Simulation summary

Q: What does r²SCAN+rVV10 give for the rubidium copper gold bromide Rb<sub>2</sub>CuAuBr<sub>6</sub> in I4/mmm, No. 139?
A: The density-of-states mass of conduction electrons is 1.8 mₑ, the effective conduction band density of states (300 K) is 5.9e+19 cm⁻³, the gap to the next-higher conduction band is 2.73 eV, the effective mass of holes is 0.27 mₑ, the hole density-of-states effective mass is 0.92 mₑ and the 300 K effective density of valence-band states N<sub>V</sub> is 2.2e+19 cm⁻³.